NiGe2 (Cmce) (at 300 K) was studied in r2SCAN, where its phonon frequency below which 50% of the heat is carried equals 61 cm^-1 and its phonon frequency below which 90% of the heat is carried equals 148 cm^-1.
Within r2SCAN+U, the manganese zirconium tantalum oxide MnZr$_{2}$TaO$_{8}$ (C2/m, No. 12) (for T = 300 K) is found to have a phonon frequency below which 50% of the heat is carried of 75 cm^-1 and a phonon frequency below which 90% of the heat is carried of 244 cm^-1.
Within r2SCAN+rVV10, CsEuSiS$_{4}$ (P2$_{1}$2$_{1}$2$_{1}$, No. 19) (for T = 600 K) is found to have a phonon frequency below which 50% of the heat is carried of 30 cm^-1 and a phonon frequency below which 90% of the heat is carried of 58 cm^-1.
the nickel germanide Ni$_{5}$Ge$_{3}$ (C2/c, No. 15) (for T = 300 K) was studied in r2SCAN, where its phonon frequency below which 50% of the heat is carried equals 63 cm^-1 and its phonon frequency below which 90% of the heat is carried equals 193 cm^-1.
Si3As4 (P-43m) (at 600 K) was studied in r2SCAN, where its phonon frequency below which 50% of the heat is carried equals 69 cm^-1 and its phonon frequency below which 90% of the heat is carried equals 143 cm^-1.
Ca$_{4}$Al$_{2}$Si$_{2}$O$_{11}$ (C2, No. 5) (for T = 300 K) was studied in r2SCAN, where its phonon frequency below which 50% of the heat is carried equals 88 cm^-1 and its phonon frequency below which 90% of the heat is carried equals 369 cm^-1.
Within r2SCAN+rVV10, the barium strontium sulfide BaSrS$_{2}$ (P4/nmm, No. 129) (for T = 600 K) is found to have a phonon frequency below which 50% of the heat is carried of 46 cm^-1 and a phonon frequency below which 90% of the heat is carried of 108 cm^-1.
Within r2SCAN+rVV10, Cs2GeCl6 (Fm-3m) (at 300 K) is found to have a phonon frequency below which 50% of the heat is carried of 33 cm^-1 and a phonon frequency below which 90% of the heat is carried of 69 cm^-1.
LaCuMgSe3 (P21/m) (at 300 K) was studied in r2SCAN, where its phonon frequency below which 50% of the heat is carried equals 35 cm^-1 and its phonon frequency below which 90% of the heat is carried equals 119 cm^-1.
Bi(SeO3)Cl (Pnma) (at 300 K) was studied in r2SCAN, where its phonon frequency below which 50% of the heat is carried equals 35 cm^-1 and its phonon frequency below which 90% of the heat is carried equals 234 cm^-1.
AgAsS (Pnma) (at 300 K) was studied in r2SCAN, where its phonon frequency below which 50% of the heat is carried equals 39 cm^-1 and its phonon frequency below which 90% of the heat is carried equals 109 cm^-1.
the iridium bismuth phosphide IrBiP (P2$_{1}$/c, No. 14) (for T = 600 K) was studied in r2SCAN, where its phonon frequency below which 50% of the heat is carried equals 58 cm^-1 and its phonon frequency below which 90% of the heat is carried equals 101 cm^-1.
orthorhombic CuFe$_{2}$S$_{3}$ (for T = 300 K) was studied in r2SCAN, where its phonon frequency below which 50% of the heat is carried equals 39 cm^-1 and its phonon frequency below which 90% of the heat is carried equals 76 cm^-1.
Within r2SCAN+U, orthorhombic NdCoO$_{3}$ (Pnma, No. 62) (for T = 600 K) is found to have a phonon frequency below which 50% of the heat is carried of 63 cm^-1 and a phonon frequency below which 90% of the heat is carried of 299 cm^-1.
Within r2SCAN, the barium gold oxide BaAu$_{2}$O$_{4}$ (I4$_{1}$/a, No. 88) (for T = 300 K) is found to have a phonon frequency below which 50% of the heat is carried of 47 cm^-1 and a phonon frequency below which 90% of the heat is carried of 107 cm^-1.
Within r2SCAN, D022 TaNi3 (I4/mmm) (at 300 K) is found to have a phonon frequency below which 50% of the heat is carried of 101 cm^-1 and a phonon frequency below which 90% of the heat is carried of 195 cm^-1.
YMnInSe3 (P21/m) (at 300 K) was studied in r2SCAN+rVV10, where its phonon frequency below which 50% of the heat is carried equals 29 cm^-1 and its phonon frequency below which 90% of the heat is carried equals 142 cm^-1.
the manganese chromium selenide MnCr$_{2}$Se$_{6}$ (C2/m, No. 12) (for T = 300 K) was studied in r2SCAN+rVV10, where its phonon frequency below which 50% of the heat is carried equals 50 cm^-1 and its phonon frequency below which 90% of the heat is carried equals 94 cm^-1.
ordered inverse spinel Mn$_{2}$TiO$_{4}$ (for T = 300 K) was studied in r2SCAN+U, where its phonon frequency below which 50% of the heat is carried equals 55 cm^-1 and its phonon frequency below which 90% of the heat is carried equals 101 cm^-1.
Within r2SCAN+U, HfVO4 (P2/c) (at 600 K) is found to have a phonon frequency below which 50% of the heat is carried of 77 cm^-1 and a phonon frequency below which 90% of the heat is carried of 428 cm^-1.
L12 FeNi3 (Pm-3m) (at 600 K) was studied in r2SCAN, where its phonon frequency below which 50% of the heat is carried equals 162 cm^-1 and its phonon frequency below which 90% of the heat is carried equals 224 cm^-1.
Within r2SCAN, the zirconium titanium oxide ZrTiO$_{4}$ (P2/c, No. 13) (for T = 300 K) is found to have a phonon frequency below which 50% of the heat is carried of 99 cm^-1 and a phonon frequency below which 90% of the heat is carried of 331 cm^-1.
Within r2SCAN, TlMnAs$_{3}$S$_{6}$ (P31c, No. 159) (for T = 300 K) is found to have a phonon frequency below which 50% of the heat is carried of 55 cm^-1 and a phonon frequency below which 90% of the heat is carried of 283 cm^-1.
Within r2SCAN+U, Ni$_{2}$P$_{5}$O$_{15}$ (P2/c, No. 13) (for T = 300 K) is found to have a phonon frequency below which 50% of the heat is carried of 62 cm^-1 and a phonon frequency below which 90% of the heat is carried of 177 cm^-1.